Computed values

CuFe(CO3)2 in C2/m, #12 | r2SCAN+U+rVV10 | total spin moment per formula unit: 0.00 μB
Rb2CrU2S6 in C2/m, #12 | r2SCAN+rVV10 | total spin moment per formula unit: 8.00 μB
BP3O6N2 in P1, #1 | DFT-r2SCAN | total spin moment per formula unit: 0.00 μB
Mg3Nb6O11 in P-3m1, #164 | DFT-PBEsol | total spin moment per formula unit: 0.00 μB